Computed values

Formula; Symmetry; Theory; Result; measured
rhombohedral Cs2KNp3O12; R-3m; r2SCAN meta-GGA; "ΔE_hull 27 meV/atom; cohesive energy (E_coh) 5.36 eV per atom; density ρ 5.91 g/cm³; E_form (SOC) -2.669 eV per atom"; -
tetragonal KLi2BN2; I4/mmm; r2SCAN meta-GGA; "ΔE_hull 0.0 meV/atom; cohesive energy (E_coh) 4.16 eV per atom; density ρ 2.18 g/cm³"; -
Cs2RbNpBr6; P21/c; r2SCAN+rVV10; "ΔE_hull 28 meV/atom; cohesive energy (E_coh) 3.63 eV per atom; density ρ 4.26 g/cm³; E_form (SOC) -1.984 eV per atom"; -
trigonal PbIBr; P3m1; r2SCAN+rVV10; "ΔE_hull 23 meV/atom; cohesive energy (E_coh) 2.88 eV per atom; density ρ 5.94 g/cm³; E_form (SOC) -0.781 eV per atom"; -
orthorhombic (NH4)2FeF5·H2O; Pbcn; r2SCAN+U+rVV10; "ΔE_hull 0.0 meV/atom; density ρ 2.07 g/cm³"; -
cubic LiGdPdSn; F-43m; r2SCAN meta-GGA; "ΔE_hull 0.0 meV/atom; cohesive energy (E_coh) 4.05 eV per atom; density ρ 8.39 g/cm³; E_form (SOC) -0.815 eV per atom"; -
orthorhombic Rb2NiP2; Cmcm; r2SCAN+rVV10; "ΔE_hull 0.0 meV/atom; cohesive energy (E_coh) 3.30 eV per atom; density ρ 3.70 g/cm³"; -
monoclinic C14H20ClN; P21; r2SCAN+rVV10; "ΔE_hull 117 meV/atom; cohesive energy (E_coh) 4.61 eV per atom; density ρ 1.27 g/cm³"; -
alpha-BaCr2O7; -; r2SCAN meta-GGA; "ΔE_hull 0.0 meV/atom; cohesive energy (E_coh) 5.11 eV per atom; density ρ 3.66 g/cm³"; -
Rb2KNpCl6; P21/c; r2SCAN+rVV10; "ΔE_hull 36 meV/atom; cohesive energy (E_coh) 3.93 eV per atom; density ρ 3.33 g/cm³; E_form (SOC) -2.365 eV per atom"; -
KNaBeH4; P63; r2SCAN meta-GGA; "ΔE_hull 29 meV/atom; cohesive energy (E_coh) 2.47 eV per atom; density ρ 1.28 g/cm³"; -
orthorhombic Sr(OH)2·H2O; Pmc21; r2SCAN+rVV10; "ΔE_hull 0.0 meV/atom; cohesive energy (E_coh) 4.16 eV per atom; density ρ 3.16 g/cm³"; -
rhombohedral Sr3TeO6; R-3; r2SCAN meta-GGA; "ΔE_hull 20 meV/atom; cohesive energy (E_coh) 5.01 eV per atom; density ρ 5.39 g/cm³; E_form (SOC) -2.531 eV per atom"; -
monoclinic BaSrSiSe4; P21/m; r2SCAN+rVV10; "ΔE_hull 29 meV/atom; cohesive energy (E_coh) 4.48 eV per atom; density ρ 4.69 g/cm³"; -
BaRhAsO6; P312; r2SCAN meta-GGA; "ΔE_hull 96 meV/atom; cohesive energy (E_coh) 4.66 eV per atom; density ρ 5.31 g/cm³"; -
cubic CsH; Pm-3m; r2SCAN+rVV10; "ΔE_hull 0.0 meV/atom; cohesive energy (E_coh) 1.86 eV per atom; density ρ 4.17 g/cm³"; "CsH (Fm-3m): cohesive energy = 82.7 kcal/mol (298 K); CsH (rock salt, Fm-3m): density = 3.42 g/cm³ (direct determination)"
tetragonal Cs2HgPtCl6; I4/mmm; r2SCAN+rVV10; "ΔE_hull 31 meV/atom; cohesive energy (E_coh) 3.07 eV per atom; density ρ 4.93 g/cm³; E_form (SOC) -1.432 eV per atom"; -
rhombohedral CaLaAsS; R3m; r2SCAN+rVV10; "ΔE_hull 94 meV/atom; cohesive energy (E_coh) 5.21 eV per atom; density ρ 4.47 g/cm³"; -
tetragonal CaMnGe; P4/nmm; r2SCAN meta-GGA; "ΔE_hull 0.0 meV/atom; cohesive energy (E_coh) 3.68 eV per atom; density ρ 4.34 g/cm³"; -
monoclinic Ag2ZnF5; Cc; r2SCAN meta-GGA; "ΔE_hull 39 meV/atom; cohesive energy (E_coh) 3.18 eV per atom; density ρ 5.75 g/cm³"; -
triclinic CrSn2F6; P-1; r2SCAN+U+rVV10; "ΔE_hull 76 meV/atom; density ρ 4.83 g/cm³; E_form (SOC) -2.484 eV per atom"; -
rhombohedral GdScO2; R-3m; r2SCAN meta-GGA; "ΔE_hull 101 meV/atom; cohesive energy (E_coh) 6.52 eV per atom; density ρ 5.59 g/cm³"; -
monoclinic K2LaCeTe4; P2/m; r2SCAN+rVV10; "ΔE_hull 0.0 meV/atom; cohesive energy (E_coh) 4.26 eV per atom; density ρ 4.73 g/cm³; E_form (SOC) -1.699 eV per atom"; -
trigonal Ba2AlV2F11; P32; r2SCAN+U; "ΔE_hull 44 meV/atom; density ρ 4.57 g/cm³"; -
rhombohedral Na4CeDy3S8; R-3m; r2SCAN meta-GGA; "ΔE_hull 6 meV/atom; density ρ 4.38 g/cm³; net magnetic moment excluding Dy 4f moments 1 μB per formula unit"; -
monoclinic Na2BiMoF8; P2/m; r2SCAN+U; "ΔE_hull 49 meV/atom; density ρ 5.16 g/cm³; E_form (SOC) -2.733 eV per atom"; -
rhombohedral Li4Pa3Se8; R-3m; r2SCAN+rVV10; "ΔE_hull 71 meV/atom; cohesive energy (E_coh) 4.73 eV per atom; density ρ 5.62 g/cm³; E_form (SOC) -1.485 eV per atom"; -
hexagonal Ca(OH)Cl; P63mc; r2SCAN meta-GGA; "ΔE_hull 0.0 meV/atom; cohesive energy (E_coh) 4.49 eV per atom; density ρ 2.42 g/cm³"; -
LiAgI2; P3m1; r2SCAN+rVV10; "ΔE_hull 15 meV/atom; cohesive energy (E_coh) 2.73 eV per atom; density ρ 4.59 g/cm³; E_form (SOC) -0.787 eV per atom"; -
tetragonal Cs2Hg2GeBr4; I4/mmm; r2SCAN+rVV10; "ΔE_hull 33 meV/atom; cohesive energy (E_coh) 2.56 eV per atom; density ρ 5.93 g/cm³; E_form (SOC) -1.101 eV per atom"; -
orthorhombic Gd3BiO4Cl4; Amm2; r2SCAN meta-GGA; "ΔE_hull 0.0 meV/atom; cohesive energy (E_coh) 5.47 eV per atom; density ρ 6.85 g/cm³; E_form (SOC) -2.855 eV per atom"; -
Li3PtRh3O8; R-3m; r2SCAN meta-GGA; "ΔE_hull 42 meV/atom; cohesive energy (E_coh) 4.55 eV per atom; density ρ 7.08 g/cm³; E_form (SOC) -1.262 eV per atom"; -